r²SCAN+U+rVV10 run on CuUBr6 (C2) finished: energy above the convex hull = 0.0 meV atom⁻¹, density = 5.23 g/cm³, SOC-corrected formation energy = -1.222 eV atom⁻¹
DFT-r2SCAN run on NdHO (P4/nmm) (remark: 4f levels left out) finished: energy above the convex hull = 25 meV atom⁻¹, density = 6.17 g/cm³
r²SCAN+rVV10 run on Sr5Sn2Sb6 (Pbam) finished: energy above the convex hull = 0.0 meV atom⁻¹, cohesive energy Ec = 3.50 eV atom⁻¹, density = 5.24 g/cm³, SOC-corrected formation energy = -0.932 eV atom⁻¹
r²SCAN+rVV10 run on CsRbNbI6 (C2) finished: energy above the convex hull = 111 meV atom⁻¹, cohesive energy Ec = 2.92 eV atom⁻¹, density = 4.15 g/cm³, SOC-corrected formation energy = -1.013 eV atom⁻¹
r²SCAN+rVV10 run on WMo3Te2Se6 (P-6m2) finished: energy above the convex hull = 24 meV atom⁻¹, cohesive energy Ec = 4.55 eV atom⁻¹, density = 7.62 g/cm³, SOC-corrected formation energy = -0.574 eV atom⁻¹
r²SCAN+U run on K2LiMn(CO3)(PO4) (P2_1/m) finished: energy above the convex hull = 72 meV atom⁻¹, density = 2.70 g/cm³
r²SCAN+U run on Sr2NiHfO6 (Fm-3m) finished: energy above the convex hull = 64 meV atom⁻¹, density = 7.06 g/cm³, SOC-corrected formation energy = -2.742 eV atom⁻¹
DFT-r2SCAN run on Sr3P6O6N8 (P-3) finished: energy above the convex hull = 0.0 meV atom⁻¹, cohesive energy Ec = 5.31 eV atom⁻¹, density = 3.91 g/cm³
DFT-r2SCAN run on KBiMgF6 (P-31c) finished: energy above the convex hull = 101 meV atom⁻¹, cohesive energy Ec = 4.18 eV atom⁻¹, density = 4.14 g/cm³, SOC-corrected formation energy = -2.987 eV atom⁻¹
r²SCAN+rVV10 run on UGeTe4 (Cmc2_1) finished: energy above the convex hull = 31 meV atom⁻¹, cohesive energy Ec = 3.88 eV atom⁻¹, density = 7.03 g/cm³, SOC-corrected formation energy = -0.521 eV atom⁻¹
DFT-r2SCAN run on UO2(H3PO2)(H2PO2)2 (P212121) finished: energy above the convex hull = 109 meV atom⁻¹, cohesive energy Ec = 4.42 eV atom⁻¹, density = 3.42 g/cm³, SOC-corrected formation energy = -1.550 eV atom⁻¹
r²SCAN+rVV10 run on C10H7ClN4 (P-1) finished: energy above the convex hull = 342 meV atom⁻¹, cohesive energy Ec = 5.11 eV atom⁻¹, density = 1.57 g/cm³
r²SCAN+U run on Tl4PuO5 (I4/m) finished: energy above the convex hull = 91 meV atom⁻¹, density = 9.85 g/cm³
r²SCAN+U+rVV10 run on Cs2Ag2MnCl6 (C2/m) finished: energy above the convex hull = 57 meV atom⁻¹, density = 3.98 g/cm³
r²SCAN+rVV10 run on Na3LaCe2Se6 (C2/m) finished: energy above the convex hull = 0.0 meV atom⁻¹, cohesive energy Ec = 4.68 eV atom⁻¹, density = 4.82 g/cm³
r²SCAN+rVV10 run on BaMg2Sb2 (P-3m1) finished: energy above the convex hull = 0.0 meV atom⁻¹, cohesive energy Ec = 3.25 eV atom⁻¹, density = 4.44 g/cm³, SOC-corrected formation energy = -0.958 eV atom⁻¹; vs experiment: density = 4.47 g/cm³ (Al2CaSi2 type, X-ray density)